AM05 run on ordered AuBSTe₀.₅Se₀.₅ (space group C2, No. 5) finished: calculated minimum direct band gap = 0.526 eV
HSE06 + SOC run on rhombohedral arsenic, conduction electrons finished: maximum power factor per unit relaxation time (PF/τ) at 300 K = 6.2 ×10¹⁰ W/(m K² s), maximum power factor per unit relaxation time (PF/τ) at 600 K = 27 ×10¹⁰ W/(m K² s), maximum power factor per unit relaxation time (PF/τ) at 900 K = 54 ×10¹⁰ W/(m K² s)
DFT (r2SCAN) run on Nb3FeCu (space group Fmmm), -1.5% biaxial strain in the (001) plane finished: N(E) within ~0.2 eV of EF = 1.112 states/eV per atom, E(ε) − E(0) = 4.154 meV/atom, average of the two in-plane principal stresses (tension taken as positive) = -2.522 GPa
hybrid DFT (HSE06) run on C₉H₅N₃ (space group P2₁/c, No. 14), vacant N site, on the 4e position, fractional coordinates 0.38, 0.04, 0.66 finished: (0/-) charge transition level above the VBM = 2.20 eV, (0/-) charge transition level below the CBM = 0.93 eV
DFT (PBEsol) run on MgLaY (space group I4mm, No. 107), applied [110]–[001] shear of +3.38% finished: frequency of the lowest Γ-point optical mode (negative values denote imaginary frequencies) = 60.02 cm^-1
hybrid DFT (HSE06) run on anatase TiO2 (space group I41/amd), Mg on Ti's site next to a vacancy of O finished: binding energy of the complex (Mg_Ti²⁻ + Vac_O²⁺ ⇌ (Mg_Ti–Vac_O)⁰, energy cost of separating the pair) = 0.35 eV
DFT (r2SCAN) run on Pt2PdSn (space group P4/mmm) finished: Pt 5d partial density of states at the Fermi level per eV per Pt atom = 0.24, Pd 4d partial density of states at the Fermi level per eV per Pd atom = 0.18, Sn 5s partial density of states at the Fermi level per eV per Sn atom = 0.001, Sn 5p partial density of states at the Fermi level per eV per Sn atom = 0.073
DFT (r2SCAN) run on ThPS (space group P4/nmm, No. 129) (remark: metallic, and in good metals electrons carry most of the heat) finished: B/G = 2.03, speed of longitudinal sound waves = 4.77 km/s, vt = 2.60 km/s, mean acoustic wave velocity = 2.90 km/s, Debye temperature TD = 310 K, κ_min = 0.72 W/mK